First-principles data

1. MgSe8Zn7 (space group C2): r2SCAN, harmonic vibrational contribution to the entropy at 298 K using the r²SCAN functional 570 J/(mol K), largest vibrational wavenumber at the Brillouin-zone centre (r2SCAN, LO shift omitted) 299 cm^-1, phonon ω_min (r2SCAN, negative if imaginary, else 0) 0 cm^-1, minimum optical phonon frequency at q = 0 (r2SCAN, imaginary given as negative) 58 cm^-1, avg. phonon freq. (DFT, r2SCAN) 159 cm^-1, zero-point energy (ZPE) calculated with r2SCAN 29.5 meV atom⁻¹
2. ScPdP (space group P21/m): DFT (r2SCAN) energy above the convex hull 8 meV atom⁻¹, atomization energy per atom 5.17 eV/atom, N(E_F) 0.14 per eV per atom, unrenormalized Sommerfeld coefficient γ_0 1.02 mJ/(mol K²), crystallographic density D_x 6.40 g/cc
3. Ca2PdPt (space group Fm-3m): DFT (r2SCAN) lowest zone-centre optic mode frequency (negative when imaginary) 69.40 cm^-1, directionally averaged linear coefficient of thermal expansion (CTE) at 300 K 16.57 ×10⁻⁶ K⁻¹, Grüneisen parameter at 300 K 1.858, heat capacity at 300 K under constant pressure 99.44 J/(mol K), entropy at 298.15 K 169.64 J/(mol K)
4. AuCuNi2 (space group I-4m2), (100) slab, film 3.7 angstroms in thickness: PBEsol+DMFT γ 95.88 mJ/(mol K²)
5. O6RuSrTe (space group P312): DFT (r2SCAN) C_V at 50 K 30.6 J/(mol K), C_V at 100 K 72.0 J/(mol K), C_V at 200 K 134.1 J/(mol K), C_V at 298 K 170.1 J/(mol K), C_V at 600 K 207.9 J/(mol K), C_V at 1000 K 217.8 J/(mol K)
6. CaPd7Te2 (space group I4/mmm): DFT (r2SCAN) energy above the convex hull 116 meV atom⁻¹, atomization energy per atom 3.93 eV/atom, N(E_F) 0.50 per eV per atom, unrenormalized Sommerfeld coefficient γ_0 11.7 mJ/(mol K²), crystallographic density D_x 9.19 g/cc, spin-orbit-corrected formation energy per atom -0.382 eV/atom
7. Fe3Pt4Ga (space group Pmmm): DFT (r2SCAN) energy above the convex hull 31 meV atom⁻¹, atomization energy per atom 5.35 eV/atom, N(E_F) 0.46 per eV per atom, unrenormalized Sommerfeld coefficient γ_0 8.72 mJ/(mol K²), crystallographic density D_x 14.95 g/cc, spin-orbit-corrected formation energy per atom -0.383 eV/atom
8. Fe4V5W (space group P4/mmm): PBEsol+DMFT γ 62.10 mJ/(mol K²)
9. NS4Y5 (space group I4/mmm): DFT (r2SCAN) energy above the convex hull 68 meV atom⁻¹, atomization energy per atom 5.86 eV/atom, N(E_F) 0.33 per eV per atom, unrenormalized Sommerfeld coefficient γ_0 7.9 mJ/(mol K²), crystallographic density D_x 4.88 g/cc
10. niobium ditelluride (NbTe2) (space group Pa-3): PBEsol+DMFT γ 33.12 mJ/(mol K²) [lab value: NbTe2 (C2/m): Sommerfeld coefficient 3 mJ/(mol K²)]
11. amorphous germanium-antimony-selenium-sulfur (23 at.% Ge, 29 at.% Sb, 24 at.% Se and 24 at.% S): r2SCAN+rVV10 (remark: a learned potential made the glass) phonon contribution to the entropy at 300 K 4.75 k_B per atom, phonon zero-point energy 28.6 meV atom⁻¹
12. Al3Au4InY2 (space group P-4m2): DFT (r2SCAN) energy above the convex hull 34 meV atom⁻¹, atomization energy per atom 4.23 eV/atom, N(E_F) 0.45 per eV per atom, unrenormalized Sommerfeld coefficient γ_0 10.7 mJ/(mol K²), crystallographic density D_x 9.50 g/cc, spin-orbit-corrected formation energy per atom -0.751 eV/atom
13. AlSn3Zr5 (space group P6_3/mcm): ab initio molecular dynamics (r2SCAN, at a learned potential's melting point) AIMD enthalpy change on melting 352.8 kJ/mol, ΔV_fus/V_solid 8.2 %, solid-phase volume V_s at the calculated T_m (AIMD) 23.14 A^3/atom, AIMD liquid density at the calculated melting point 6.19 g/cc, electronic density of states at the Fermi energy, N(E_F), in the molten state at the predicted melting temperature (ab initio MD) 0.88 per eV and atom
14. Ag5Mg6Zn (space group P2/m): DFT (r2SCAN) energy above the convex hull 9 meV atom⁻¹, atomization energy per atom 2.36 eV/atom, N(E_F) 0.26 per eV per atom, unrenormalized Sommerfeld coefficient γ_0 7.4 mJ/(mol K²), crystallographic density D_x 5.80 g/cc
15. Ag2CdGeSe2Te2 (space group Fmm2): r2SCAN+rVV10 S_vib at 50 K 84.0 J/(mol K), S_vib at 100 K 171.2 J/(mol K), S_vib at 200 K 290.4 J/(mol K), S_vib at 298 K 365.6 J/(mol K), S_vib at 600 K 502.4 J/(mol K), S_vib at 1000 K 604.0 J/(mol K)
16. AlFeO6Sr2 (space group P4/mmm): r2SCAN+U S_vib at 50 K 8 J/(mol K), S_vib at 100 K 42 J/(mol K), S_vib at 200 K 126 J/(mol K), S_vib at 298 K 199 J/(mol K), S_vib at 600 K 354 J/(mol K), S_vib at 1000 K 477 J/(mol K)
17. Mn2S4Sr (space group Fdd2): DFT (r2SCAN) C_V at 50 K 41.3 J/(mol K), C_V at 100 K 95.2 J/(mol K), C_V at 200 K 144.2 J/(mol K), C_V at 298 K 159.6 J/(mol K), C_V at 600 K 170.8 J/(mol K), C_V at 1000 K 172.9 J/(mol K)
18. Ni2P2Sc (space group I4/mmm): PBEsol+DMFT γ 3.490 mJ/(mol K²)
19. CNSbTi3 (space group P-3m1): DFT (r2SCAN) energy above the convex hull 93 meV atom⁻¹, atomization energy per atom 5.93 eV/atom, N(E_F) 0.54 per eV per atom, unrenormalized Sommerfeld coefficient γ_0 7.68 mJ/(mol K²), crystallographic density D_x 6.20 g/cc, spin-orbit-corrected formation energy per atom -1.099 eV/atom
20. Au8Sn2Ge (space group C2/m): DFT (r2SCAN) energy above the convex hull 102 meV atom⁻¹, atomization energy per atom 3.38 eV/atom, N(E_F) 0.32 per eV per atom, unrenormalized Sommerfeld coefficient γ_0 8.4 mJ/(mol K²), crystallographic density D_x 13.85 g/cc, spin-orbit-corrected formation energy per atom 0.056 eV/atom
21. AlGaS3 (space group Cmc2_1): r2SCAN+rVV10 S_vib at 50 K 8.5 J/(mol K), S_vib at 100 K 32.0 J/(mol K), S_vib at 200 K 83.0 J/(mol K), S_vib at 298 K 123.5 J/(mol K), S_vib at 600 K 204.5 J/(mol K), S_vib at 1000 K 266.5 J/(mol K)
22. AlLi2Pd (space group F-43m): PET-OMAD-S (machine-learned potential) lowest zone-centre optic mode frequency (negative when imaginary) 204.7 cm^-1, directionally averaged linear coefficient of thermal expansion (CTE) at 300 K 17.97 ×10⁻⁶ K⁻¹, Grüneisen parameter at 300 K 1.469, heat capacity at 300 K under constant pressure 87.80 J/(mol K), entropy at 298.15 K 99.64 J/(mol K)
23. gadolinium tungstate (Gd2W3O12) (space group Pbcn): DFT (r2SCAN) S_vib at 50 K 78 J/(mol K), S_vib at 100 K 177 J/(mol K), S_vib at 200 K 338 J/(mol K), S_vib at 298 K 459 J/(mol K), S_vib at 600 K 707 J/(mol K), S_vib at 1000 K 911 J/(mol K) [lab value: Gd2W3O12 (C2/c): standard entropy 385 J/(mol K) (298 K)]
24. Fe3Ir5 (space group Cmmm): DFT (r2SCAN) energy above the convex hull 42 meV atom⁻¹, atomization energy per atom 6.32 eV/atom, N(E_F) 0.82 per eV per atom, unrenormalized Sommerfeld coefficient γ_0 15.52 mJ/(mol K²), crystallographic density D_x 17.25 g/cc, spin-orbit-corrected formation energy per atom -0.117 eV/atom